Simulation summary

We ran r²SCAN+rVV10 on hexagonal RaSb [P-62m] and found that its Bader partial charge averaged over Ra sites is 1.33 e and its Bader partial charge averaged over Sb sites is -1.33 e. When chlorine at the oxygen position in monoclinic LaBO3 (2e site (0.83, 0.25, 0.88)) is calculated with r²SCAN with HSE06 band edges, the zero-phonon line (ZPL) for hole capture at q = 0 is 4.39 eV, the reorganisation energy λ for hole capture by a centre of charge 0 is 2.28 eV, the average phonon energy for hole capture in charge state 0 is 77 meV, the lower limit of the Huang-Rhys parameter for hole capture at q = 0 is 29.6 and the E_em (radiative h⁺ capture, initial charge 0) is 2.11 eV. We ran DFT-r2SCAN on the Se 3d photoelectron line of orthorhombic Cu2GeSe3 [Imm2] (reference: 2H-NbSe2, in space group 194) and found that its binding energy with respect to E_F is 54.47 eV, its binding energy shift ΔE_B is 1.37 eV, its core-level shift excluding final-state screening is 1.17 eV and its core-level shift due to final-state effects is 0.21 eV. We ran DFT-r2SCAN on tetragonal Sc4NiPd3 [P4/mmm] and found that its Bader partial charge averaged over Sc sites is 1.57 e, its Bader partial charge averaged over Ni sites is -1.54 e and its Bader partial charge averaged over Pd sites is -1.58 e. When BaP8 [P-1] is calculated with r²SCAN shifted to the HSE06 gap, the index of refraction at 589 nm along a principal axis tilted 21° from a is 3.53, the 589 nm refractive index for polarization 31° off the c-axis is 3.81 and the RI at 589 nm (vibration direction 24° from b) is 3.98. When tetragonal Gd2Hf2O5S2 [I4/mmm] is calculated with DFT-r2SCAN, the m_h (∥ ab) is 0.54 m0. When tetragonal Ba3ZnO4 [I4/mcm] is calculated with r²SCAN+rVV10, the average volume per atom is 18.4 Å³ per atom. We ran DFT-PBEsol on orthorhombic CaAl2SiS6 [Cmce] and found that its shear modulus μ is 21 GPa and its E-modulus is 53 GPa. We ran r²SCAN+rVV10 on the Nb3Pt(110)/YCrO3(100) interface (remark: this method failed a lab check: work of separation) and found that its work of separation is 2.91 J/m². When amorphous SiCN:H (14 at.% Si, 62 at.% C, 16 at.% N and 8 at.% H, 2.370 g/cc) is calculated with r²SCAN+rVV10 (remark: a learned potential made the glass), the E-modulus is 201.918 GPa, the average coordination number is 3.191, the average bond length is 1.570 Å, the per-atom formation energy is 0.152 eV/atom and the pressure (−Tr(σ)/3) is 0.307 GPa. When cubic NaAgSe [F-43m] is calculated with DFT-r2SCAN, the enthalpy of formation is -0.70 eV/atom. When amorphous Si20.3Al13.4Zr2.5O60N3.8 is calculated with r²SCAN+rVV10 (remark: a learned potential made the glass; this method failed its lab check; its conductivities tend to be low), the κ_AF at 300 K is 0.970 W/m-K and the thermal diffusivity α at 300 K is 0.478 mm²/s. We ran DFT-HSE06 on cobalt at the calcium position in monoclinic Ca6Bi2AsP [P2_1/c] (4e site (0.14, 0.04, 0.25)) and found that its trap level E_t − E_v (0/+1) is 0.12 eV, its donor ionization energy (0/+1) is 1.25 eV, its acceptor ionization energy (-1/0) is 1.13 eV and its trap depth E_c − E_t (-1/0) is 0.24 eV. When tetragonal Fe13Co3 [P4/mmm] is calculated with r²SCAN, quasi-harmonic to first order, the α_V/3 at 300 K (r2SCAN) is 10.9 ppm/K, the mean linear CTE (300–1000 K, r2SCAN) is 12.0 ppm/K, the thermodynamic Gruneisen parameter γ_th at T = 300 K from the r2SCAN meta-GGA is 1.83 and the constant-volume thermal pressure coefficient at 300 K from the r2SCAN functional is 5.98 MPa/K. We ran r²SCAN+rVV10, against HSE06's band edges on interstitial Co in ReTe2 [P-1] and found that its acceptor transition level relative to the valence band maximum is 0.82 eV and its ionization energy of the deepest defect level, measured from the nearer band edge is 0.05 eV. When monoclinic Li3Cd2IrO6 [C2/m] is calculated with DFT-r2SCAN, the Bader partial charge averaged over Li sites is 0.91 e, the Bader partial charge averaged over Cd sites is 1.24 e, the Bader partial charge averaged over Ir sites is 1.97 e and the Bader partial charge averaged over O sites is -1.20 e. We ran DFT-r2SCAN on Li4SrN2 [I41/amd] and found that its m_h (∥ ab) is 3.1 m0. We ran r²SCAN+U on tetragonal VO2 [I4/m] (at a temperature of 600 K) and found that its κ-weighted median phonon group velocity for transport along the least conductive direction is 3.4 km s⁻¹ and its median τ_ph (heat carriers, lowest-κ direction) is 11 ps. When monoclinic CsZnTiCl6 [C2] is calculated with r²SCAN+U+rVV10 shifted to the HSE06 gap, the 589 nm refractive index for polarization 27° off the c-axis is 1.74, the index of refraction at 589 nm along a principal axis tilted 33° from a is 1.76 and the RI at 589 nm (vibration direction 18° from b) is 1.76. When positive charge carriers (holes) in monoclinic Bi4Te5S [Cm] is calculated with HSE06+SOC, the Seebeck coefficient at 600 K and a carrier concentration of 1e+18 cm⁻³ is -7 uV/K, the Seebeck coefficient at 600 K and a carrier concentration of 1e+19 cm⁻³ is 55 uV/K, the Seebeck coefficient at 600 K and a carrier concentration of 1e+20 cm⁻³ is 172 uV/K and the Seebeck coefficient at 600 K and a carrier concentration of 1e+21 cm⁻³ is 55 uV/K. When rhombohedral FrRa2Zn2F9 [R3m] is calculated with DFT-r2SCAN, the electron effective mass m_n* (density of states) is 0.42 m0, the effective density of states at the conduction band edge at 300 K is 6.8e+18 cm^-3, the energy separation between the two lowest conduction bands is 2.29 eV, the effective mass of a hole (m*_h) is 10 m0, the m_dh* is 27 m0 and the 300 K effective density of valence-band states N_V is 3.5e+21 cm^-3. We ran DFT-HSE06 on orthorhombic SrBi2Ta2O9 [Aea2] and found that its high-frequency dielectric constant is 4.79, its optical refractive index is 2.19, its optical anisotropy Δn is 0.026, its normal-incidence reflectivity from ε_∞ is 0.139 and its high-frequency polarizability α_∞ is 26.0 Å³ per formula unit. Experimentally, SrBi2Ta2O9 (Cmc21) has an electronic permittivity of 5.3 and a refractive index of 2.25 (film, at 1064 nm). We ran DFT-PBEsol on selenium at the antimony position (6-fold site) in InSb-IV [Cmcm] (1 in every 12 substituted) and found that its ΔE_sub is -0.77 eV. We ran DFT-r2SCAN on ScCo4Al3 [P4/mmm] and found that its elastic stiffness C11 is 301 GPa, its elastic stiffness C12 is 42.6 GPa, its elastic stiffness C13 is 76.4 GPa, its elastic stiffness C33 is 295 GPa, its elastic stiffness C44 is 121 GPa and its elastic stiffness C66 is 98.9 GPa.